DFT results

compound, symmetry, method, result
monoclinic In3GaNP2As, Pm, DFT (PBEsol), cell volume 173.9 Å³; number of formula units Z 1; volume per atom 21.73 Å³
orthorhombic tungsten difluoride dioxide, Fmm2, HSE06+D3, cell volume (Z = 4) 257.0 Å³; volume per atom 12.85 Å³
triclinic Y4FeGa, P-1, r2SCAN meta-GGA, unit-cell volume 316.0 Å³; number of atoms in the cell 12
fresnoite-type Ba2VSi2O8, -, r2SCAN meta-GGA, volume of the conventional unit cell (26 atoms) 378.0 Å³
wurtzite SiGe, P63mc, GFN1-xTB (tight binding), volume of the conventional unit cell 92.64 Å³; number of formula units Z 2
tetragonal PbBi2O4, I4/mmm, optB86b-vdW, conventional cell volume 251.9 Å³; number of formula units Z 2; volume per atom 17.99 Å³
Ba3AlO, Pm-3m, LAK, cell volume V 168.7 Å³; number of formula units Z 1
monoclinic Ti8Co2Bi, C2/m, r2SCAN meta-GGA, unit cell volume 365.9 Å³; number of atoms in the cell 22
GaAlNP, P3m1, PET-OMat-S (machine-learned potential), conventional cell volume (Z = 1) 61.73 Å³
monoclinic Li2AlPt3Pd6, C2/m, DFT (PBEsol), unit-cell volume (Z = 2) 338.3 Å³; volume per atom 14.09 Å³
CoIrNi4Zn2C2, I4/mmm, PET-OMat-S (machine-learned potential), cell volume V 222.7 Å³; number of formula units Z 2; volume per atom 11.13 Å³
orthorhombic SiGe3, Cmcm, DFT-LDA, unit-cell volume 350.9 Å³; number of formula units Z 4
Sn3GeO8, Immm, DFT (PBE), unit cell volume 285.2 Å³; number of formula units Z 2
rhombohedral Li4AgCuSb2, R3m, DFT (PBE), "volume of the conventional unit cell (hexagonal axes, 24 atoms) 412.0 Å³; volume per atom 17.17 Å³"
monoclinic Ba2MoW5Se6, Pm, r2SCAN meta-GGA, volume of the conventional unit cell 320.0 Å³; number of formula units Z 1
rhombohedral CaYSbS, R3m, r2SCAN meta-GGA, "cell volume (hexagonal axes, 12 atoms) 323.7 Å³"
cubic Mg4Te3Se, Pm-3m, PET-MAD-S 1.6 (machine-learned potential), cell volume V (8 atoms) 199.7 Å³
orthorhombic PbVO3Cl, Pnma, r2SCAN0, unit-cell volume (24 atoms) 386.2 Å³
orthorhombic Al3GaB8, Fmmm, DFT (PBEsol), unit cell volume 416.6 Å³; number of formula units Z 4
monoclinic Cs3LaF6, C2/m, r2SCAN meta-GGA, conventional cell volume 512.2 Å³; number of formula units Z 2
rhombohedral Bi4Se3, R-3m, PET-OMat-S (machine-learned potential), "unit cell volume (hexagonal axes, Z = 3) 663.4 Å³"
orthorhombic Ti12CO3N2, Cmm2, DFT (PBEsol), volume of the unit cell (Z = 2) 435.7 Å³
hexagonal ScHf4AlN2, P-6m2, SevenNet-l3i5 (machine-learned potential), cell volume V 132.3 Å³; number of formula units Z 1
hexagonal ThPd2H2, P6/mmm, DFT (PBEsol), conventional cell volume 66.06 Å³; number of atoms in the cell 5
In4Ga2P3Sb3, C2, PET-MAD-S 1.6 (machine-learned potential), volume of the unit cell (24 atoms) 669.3 Å³; volume per atom 27.89 Å³
rhombohedral PtNi2Si4, R-3m, SCAN+rVV10, cell volume (hexagonal axes) 279.8 Å³; number of atoms in the cell 21
Na6Cl5I, Cmmm, DFT (PBEsol), volume of the conventional unit cell 575.3 Å³; number of atoms in the cell 24; volume per atom 23.97 Å³
tetragonal Ti4WMn5, P4/mmm, PET-OMat-S (machine-learned potential), unit-cell volume (10 atoms) 133.1 Å³; volume per atom 13.31 Å³
cubic BaSrZrNbO6, F-43m, DFT (PBE), volume of the unit cell (40 atoms) 578.2 Å³
orthorhombic Nd3Ir, Pnma, r2SCAN meta-GGA, volume of the unit cell 478.2 Å³; number of atoms in the cell 16
InGa7Te2Se6, P3m1, rev-vdW-DF2, volume of the unit cell 431.6 Å³; number of formula units Z 1
MnNiS2, R-3m, MACE-MPA-0 (machine-learned potential), volume of the unit cell (hexagonal axes) 178.2 Å³; number of formula units Z 3